{"compound": "Sn2ZnBeAs4", "space_group": "I-4", "system": "Sn on the Zn site (SnZn), defect formation energy minimized over growth conditions", "method": "r²SCAN with HSE06 band edges", "remark": "further charges may be stable", "formation energy with Fermi level in mid gap [eV]": 0.86}
{"compound": "Cd2ZnS3", "space_group": "Imm2", "system": "Al on Zn's site, in the growth that favours it most", "method": "r²SCAN with HSE06 band edges", "formation energy with Fermi level in mid gap [eV]": -0.68}
{"compound": "BeCdS2", "space_group": "I-42d", "system": "Li substitutional on Be (LiBe), defect formation energy minimized over growth conditions", "method": "r²SCAN with HSE06 band edges", "formation energy with Fermi level in mid gap [eV]": 0.10}
{"compound": "InS", "space_group": "Pnnm", "system": "As on S's site, in the growth that favours it most", "method": "r²SCAN with HSE06 band edges", "formation energy with Fermi level in mid gap [eV]": 1.15}
{"compound": "SnBa3P3", "space_group": "P2_1/c", "system": "Sn monovacancy (VSn), defect formation energy minimized over growth conditions", "method": "r²SCAN+rVV10 with HSE06 band edges", "remark": "further charges may be stable", "formation energy with Fermi level in mid gap [eV]": 1.86}
{"compound": "InScSe2", "space_group": "R3m", "system": "In self-interstitial (In_i), defect formation energy minimized over growth conditions", "method": "r²SCAN+rVV10 with HSE06 band edges", "formation energy with Fermi level in mid gap [eV]": 0.18}
{"compound": "Cd2K3SbO6", "space_group": "C2/m", "system": "Cd monovacancy (VCd), defect formation energy minimized over growth conditions", "method": "r²SCAN with HSE06 band edges", "formation energy with Fermi level in mid gap [eV]": 2.82}
{"compound": "BiBaSbO6", "space_group": "P-31c", "system": "H interstitial defect (H_i), in equilibrium with the competing phases the host would decompose into", "method": "r²SCAN with HSE06 band edges", "remark": "further charges may be stable", "formation energy with Fermi level in mid gap [eV]": 0.02}
{"compound": "ordered InAs0.875P0.125", "space_group": "F-43m", "system": "In monovacancy (VIn), lattice site 16e (0.13, 0.13, 0.13), growth environment where the defect forms most readily", "method": "r²SCAN+rVV10 with HSE06 band edges", "formation energy with Fermi level in mid gap [eV]": 2.38}
{"compound": "LiNbO3-type ZnTiO3", "space_group": "R3c", "system": "Tm on Zn's site, in the growth that favours it most", "method": "r²SCAN with HSE06 band edges", "remark": "further charges may be stable", "formation energy with Fermi level in mid gap [eV]": -0.51}
{"compound": "Ga2MgGeN4", "space_group": "I-42m", "system": "Ga on the Mg site (GaMg), defect formation energy minimized over growth conditions", "method": "r²SCAN with HSE06 band edges", "formation energy with Fermi level in mid gap [eV]": -0.04}
{"compound": "Nb2O2(Se2O5)(SeO3)2", "space_group": "Pc", "system": "interstitial H, in the growth that favours it most", "method": "r²SCAN with HSE06 band edges", "formation energy with Fermi level in mid gap [eV]": 0.39}
{"compound": "marcasite-type FeSe2", "system": "S substitutional on Se (SSe), defect formation energy minimized over growth conditions", "method": "r²SCAN with HSE06 band edges", "formation energy with Fermi level in mid gap [eV]": 0.18}
{"compound": "Mo10Ag6O33", "space_group": "P-1", "system": "Sr substitutional on Ag (SrAg), Wyckoff 2i, x = 0.16, y = 0.48, z = 0.21, at equilibrium with the decomposition phases", "method": "r²SCAN with HSE06 band edges", "remark": "further charges may be stable", "formation energy with Fermi level in mid gap [eV]": 0.06}
{"compound": "NbBi4O8Br", "space_group": "Pbcn", "system": "Br monovacancy (VBr), defect formation energy minimized over growth conditions", "method": "r²SCAN with HSE06 band edges", "remark": "By its imaginary polar vibration the perfect crystal would distort at 0 K, and these numbers are for the undistorted form", "formation energy with Fermi level in mid gap [eV]": -0.31}
{"compound": "Zn4CdSe4S", "space_group": "Imm2", "system": "H interstitial defect (H_i), defect formation energy minimized over growth conditions", "method": "r²SCAN with HSE06 band edges", "formation energy with Fermi level in mid gap [eV]": 1.73}
{"compound": "BeSiAsP", "space_group": "I212121", "system": "Cr on Be's site, in the growth that favours it most", "method": "r²SCAN with HSE06 band edges", "formation energy with Fermi level in mid gap [eV]": 1.48}
{"compound": "sinoite (Si2ON2)", "system": "Co substitutional on Si (CoSi), defect formation energy minimized over growth conditions", "method": "r²SCAN with HSE06 band edges", "formation energy with Fermi level in mid gap [eV]": 3.34}
{"compound": "AlZn2CuSe4", "space_group": "I-42m", "system": "Si substitutional on Al (SiAl), defect formation energy minimized over growth conditions", "method": "r²SCAN with HSE06 band edges", "remark": "further charges may be stable", "formation energy with Fermi level in mid gap [eV]": 0.68}
{"compound": "4H-SiC", "space_group": "P63mc", "system": "As on Si's site, site 2a at 0 0 0, in the growth that favours it most", "method": "r²SCAN with HSE06 band edges", "remark": "further charges may be stable", "formation energy with Fermi level in mid gap [eV]": 1.70}
{"compound": "Ga2ZnGeN4", "space_group": "I-42m", "system": "Ga on the Zn site (GaZn), in equilibrium with the competing phases the host would decompose into", "method": "r²SCAN with HSE06 band edges", "formation energy with Fermi level in mid gap [eV]": -0.26}
{"compound": "SnCaSr", "space_group": "Pnma", "system": "Ce substitutional on Ca (CeCa), defect formation energy minimized over growth conditions", "method": "r²SCAN with HSE06 band edges", "remark": "further charges may be stable", "formation energy with Fermi level in mid gap [eV]": 0.07}
{"compound": "GaMg2SbN4", "space_group": "Pmn2_1", "system": "Si substitutional on Ga (SiGa), in equilibrium with the competing phases the host would decompose into", "method": "r²SCAN with HSE06 band edges", "formation energy with Fermi level in mid gap [eV]": 0.36}
{"compound": "ordered Hg0.25Cd0.75S", "space_group": "P-43m", "system": "F substitutional on S (FS), defect formation energy minimized over growth conditions", "method": "r²SCAN+rVV10 with HSE06 band edges", "remark": "further charges may be stable", "formation energy with Fermi level in mid gap [eV]": 0.66}
{"compound": "Ta6Sr3Si4O26", "space_group": "P-62m", "system": "P substitutional on Si (PSi), defect formation energy minimized over growth conditions", "method": "r²SCAN with HSE06 band edges", "formation energy with Fermi level in mid gap [eV]": -1.14}
{"compound": "CdTe", "space_group": "P6_422", "system": "I substitutional on Te (ITe), defect formation energy minimized over growth conditions", "method": "r²SCAN+rVV10 with HSE06 band edges", "formation energy with Fermi level in mid gap [eV]": -0.02}
{"compound": "cubic CdSe", "space_group": "F-43m", "system": "Ag substitutional on Cd (AgCd), defect formation energy minimized over growth conditions", "method": "r²SCAN+rVV10 with HSE06 band edges", "remark": "further charges may be stable", "formation energy with Fermi level in mid gap [eV]": 0.68}
{"compound": "Bi2ZnBa2", "space_group": "Ibam", "system": "Bi on the Zn site (BiZn), defect formation energy minimized over growth conditions", "method": "r²SCAN+rVV10 with HSE06 band edges", "formation energy with Fermi level in mid gap [eV]": 1.46}
{"compound": "HgCdTe2", "space_group": "P3m1", "system": "Te on Hg's site, in the growth that favours it most", "method": "r²SCAN+rVV10 with HSE06 band edges", "remark": "further charges may be stable", "formation energy with Fermi level in mid gap [eV]": 1.32}
{"compound": "Sn2Sr3O7", "space_group": "Cmcm", "system": "O monovacancy (VO), 4c site (0, 0.68, 0.25), most favorable growth conditions for this defect", "method": "r²SCAN with HSE06 band edges", "remark": "further charges may be stable; The perfect crystal gains by a distortion that a defect or a carrier set off in another calculation, so it is probably unstable at 0 K, and these numbers are for the undistorted form", "formation energy with Fermi level in mid gap [eV]": -0.21}
{"compound": "Tl3Cu3Ta2S8", "space_group": "C2", "system": "S vacancy, site 4c at 0.17 1.0 0.93, in the growth that favours it most", "method": "r²SCAN+rVV10 with HSE06 band edges", "remark": "further charges may be stable", "formation energy with Fermi level in mid gap [eV]": 2.67}
{"compound": "monteponite (CdO)", "system": "F substitutional on O (FO), defect formation energy minimized over growth conditions", "method": "r²SCAN with HSE06 band edges", "remark": "Its formation energy is below zero at every Fermi level, so either the crystal takes up this defect in bulk, or a competing phase that would limit it isn't listed", "formation energy with Fermi level in mid gap [eV]": -1.44}